Ga$_3$Ge [Fm$\bar{3}$m, no. 225] by r2SCAN+rVV10 (remark: with most of the surface rearranged) → elongation of the Wulff shape 1, Wulff shape flatness 1, average surface energy γ$_{avg}$ of the Wulff particle 0.34 J/m^2, nanoparticle formation energy (size 5 nm) 0.299 eV/atom, equilibrium morphology sphericity 0.96
La$_2$Pd$_4$Al$_3$ [Cmce, no. 64] by r2SCAN+rVV10 → elongation of the Wulff shape 1.08, Wulff shape flatness 1.04, largest {hkl} Wulff area fraction 25 %, average surface energy γ$_{avg}$ of the Wulff particle 1.365 J/m^2, nanoparticle formation energy (size 5 nm) -0.655 eV/atom, equilibrium morphology sphericity 0.97